Computed values

Na2Sr(OH)2S·6H2O (space group Cm) was studied in r2SCAN+rVV10, where its unit cell volume equals 490.4 Å³ and its number of formula units Z equals 2.
Within PET-OMat-S (machine-learned potential), AlSc5N6 (space group P31m) is found to have a conventional cell volume (Z = 1) of 156.7 Å³ and a volume per atom of 13.06 Å³.
Within r2SCAN+rVV10, SnZrMgO4 (space group Pc) is found to have a cell volume (Z = 8) of 760.5 Å³.
Within DFT (LDA), NiCdO2 (space group P3m1) is found to have a unit cell volume of 50.65 Å³ and a number of formula units Z of 1.
CuSrSF (space group P4/nmm) was studied in PBEsol+D3(BJ), where its cell volume (Z = 2) equals 125.9 Å³ and its volume per atom equals 15.74 Å³.
RbBa2AlTe4 (space group Pnma) was studied in r2SCAN+rVV10, where its unit cell volume (Z = 4) equals 1216 Å³.
IrY (space group Cmcm) was studied in r2SCAN+rVV10, where its cell volume V (8 atoms) equals 171.0 Å³.
Within r2SCAN+U, Mn4Ni3O8 (space group R-3m) is found to have a unit-cell volume (hexagonal axes, 45 atoms) of 468.9 Å³.
Within PET-OMAD-S (machine-learned potential), Mo5W4Ta (space group P4/mmm) is found to have a volume of the unit cell of 156.7 Å³ and a number of formula units Z of 1.
Within DFT-r2SCAN, NiCo (space group Pnma) is found to have a conventional cell volume of 84.88 Å³, a number of formula units Z of 4 and a volume per atom of 10.61 Å³.
InCdSbSe (space group R3m) was studied in DFT-r2SCAN, where its volume of the unit cell (hexagonal axes, Z = 3) equals 386.7 Å³ and its volume per atom equals 32.23 Å³.
Within r2SCAN+rVV10, NbKSe3 (space group Cmc21) is found to have a unit-cell volume of 544.8 Å³ and a number of formula units Z of 4.
Within MACE-MPA-0 (machine-learned potential), TlIn (space group Imma) is found to have a volume of the conventional unit cell (16 atoms) of 469.6 Å³.
Within BEEF-vdW, ScYGe (space group I4/mmm) is found to have a unit cell volume of 279.6 Å³ and a number of formula units Z of 4.
Within DFT-PBEsol, AlW2C (space group P63/mmc) is found to have a cell volume of 104.5 Å³ and a number of atoms in the cell of 8.
ScB2C2 (space group I4/mcm) was studied in DFT-HSE06, where its unit cell volume equals 180.3 Å³ and its number of atoms in the cell equals 20.
Ga2O3 (space group R3m) was studied in MACE-MPA-0+D3(BJ) (machine-learned potential), where its unit cell volume (hexagonal axes, Z = 3) equals 156.0 Å³.
Within HSEsol, I-copper tungsten sulfide (space group I-42m) is found to have a conventional cell volume of 287.0 Å³ and a number of formula units Z of 2.
Zn5Hg2CdSe8 (space group Pm) was studied in PET-OMat-S (machine-learned potential), where its cell volume V equals 417.0 Å³ and its number of formula units Z equals 1.
Ga5Zn2LiP8H4 (space group I-4m2) was studied in r2SCANh, where its cell volume V equals 686.0 Å³, its number of formula units Z equals 2 and its volume per atom equals 17.15 Å³.
bismuth telluroiodide (space group P3m1) was studied in HSE06+D3(BJ), where its unit cell volume (3 atoms) equals 106.9 Å³.
Co6MoTi (space group P-6m2) was studied in SevenNet-l3i5 (machine-learned potential), where its cell volume equals 92.15 Å³ and its number of formula units Z equals 1.
Within rev-vdW-DF2, Al2Mg2Te2Se3 (space group P-3m1) is found to have a unit cell volume of 236.3 Å³ and a number of formula units Z of 1.
Within PET-OMat-S (machine-learned potential), Ni4Co (space group I4/m) is found to have a cell volume V (10 atoms) of 107.7 Å³.
Within rVV10, AsS2 (space group P21) is found to have a volume of the unit cell of 554.9 Å³ and a number of formula units Z of 8.
Hf3La2N6 (space group C2/m) was studied in DFT-r2SCAN, where its unit-cell volume (22 atoms) equals 330.7 Å³ and its volume per atom equals 15.03 Å³.
sulfur (space group P3121) was studied in PBE+D3(BJ), where its cell volume (3 atoms) equals 70.43 Å³.
Within DFT-r2SCAN, AlNiSm3S7 (space group P63) is found to have a volume of the conventional unit cell (24 atoms) of 508.1 Å³ and a volume per atom of 21.17 Å³.
Within DFT-PBEsol, Th3Ge2 (space group P4/mbm) is found to have a volume of the conventional unit cell (Z = 2) of 255.4 Å³.
Within r2SCAN+U, UGaSr2O6 (space group P21/c) is found to have a conventional cell volume (20 atoms) of 271.0 Å³.
C12H16O3 (space group P-1) was studied in r2SCAN+rVV10, where its unit cell volume (Z = 2) equals 520.8 Å³.
TmSc2O4I (space group P4/mmm) was studied in SevenNet-l3i5 (machine-learned potential), where its cell volume V equals 130.8 Å³ and its number of formula units Z equals 1.